First-principles data

With LDA, we obtain for ordered Hf0.25Zr0.75O2 in No. 111 a unit-cell volume of 129.3 Å³, a number of atoms in the cell of 12 and a volume per atom of 10.77 Å³.
With LDA, we obtain for SrLaGa4 in No. 119 a volume of the conventional unit cell (Z = 2) of 276.5 Å³.